* Cu5AgSi (P4/mmm): HSE frequency of the lowest Γ-point optical mode (negative values denote imaginary frequencies) 57.86 cm^-1
* Al$_2$TeSe$_4$ (I4/m), -2% strain applied along the [110] axis: GGA-PBEsol frequency of the lowest Γ-point optical mode (negative values denote imaginary frequencies) 92.62 cm^-1, ⟨ε$_∞$⟩ 9.829, orientationally averaged refractive index in the long-wavelength limit 3.135
* rubidium orthovanadate (I$\bar{4}$2m), lattice fixed to that of K$_3$VO$_4$: GGA-PBEsol frequency of the lowest Γ-point optical mode (negative values denote imaginary frequencies) -54.84 cm^-1, ⟨ε$_∞$⟩ 2.899, orientationally averaged refractive index in the long-wavelength limit 1.703, linear birefringence (e-ray index minus o-ray index) 0.000
* NaLi$_3$Be$_2$S$_4$ (Cm), 4 GPa: r²SCAN frequency of the lowest Γ-point optical mode (negative values denote imaginary frequencies) 133.0 cm^-1
* LiSr2AsO (P4/mmm): GGA-PBEsol frequency of the lowest Γ-point optical mode (negative values denote imaginary frequencies) 73.59 cm^-1
* Co$_3$SiAl$_2$ (P4/mmm): PET-OMat-S (machine-learned potential) frequency of the lowest Γ-point optical mode (negative values denote imaginary frequencies) 139.8 cm^-1
* Ir$_2$Si (P$\bar{6}$2m): GGA-PBEsol frequency of the lowest Γ-point optical mode (negative values denote imaginary frequencies) -58.71 cm^-1
* HfZrSe3Te (P3m1), -1.5% uniaxial strain along [1-100]: HSE06+D3(BJ) frequency of the lowest Γ-point optical mode (negative values denote imaginary frequencies) 29.65 cm^-1
* Cd$_3$MgSe$_3$Te (P3m1): PET-MAD-S 1.6 (machine-learned potential) frequency of the lowest Γ-point optical mode (negative values denote imaginary frequencies) 23.58 cm^-1, lattice thermal conductivity at 300 K, averaged over x, y and z 5.379 W m⁻¹ K⁻¹, 300 K lattice thermal conductivity (LTC) transverse to the c axis 5.850 W m⁻¹ K⁻¹, lattice thermal conductivity κ$_L$ along c at 300 K 4.436 W m⁻¹ K⁻¹, mean phonon thermal conductivity κ$_{ph}$ at 300 K, excluding phonon-isotope scattering 5.496 W m⁻¹ K⁻¹
* K$_2$TiTeO$_6$ (Fm$\bar{3}$m): MACE-MPA-0 (machine-learned potential) frequency of the lowest Γ-point optical mode (negative values denote imaginary frequencies) 164.3 cm^-1
* VS2 (R3m), -3.6% uniaxial strain along [1-100], other dimensions held: rVV10 frequency of the lowest Γ-point optical mode (negative values denote imaginary frequencies) 203.2 cm^-1
* GdSnO (P4/nmm): r²SCAN frequency of the lowest Γ-point optical mode (negative values denote imaginary frequencies) 44.80 cm^-1
* Au$_2$Cu$_2$In (C2/m): SevenNet-l3i5 (machine-learned potential) frequency of the lowest Γ-point optical mode (negative values denote imaginary frequencies) 54.02 cm^-1
* beta-elemental tin, -3.6% uniaxial deformation along [100], cell otherwise fixed: PET-OMat-S (machine-learned potential) frequency of the lowest Γ-point optical mode (negative values denote imaginary frequencies) 58.35 cm^-1
* TiIrRhAl (I$\bar{4}$m2): GGA-PBEsol frequency of the lowest Γ-point optical mode (negative values denote imaginary frequencies) 140.5 cm^-1
* CuAuAg4 (C2/m): LDA frequency of the lowest Γ-point optical mode (negative values denote imaginary frequencies) 65.92 cm^-1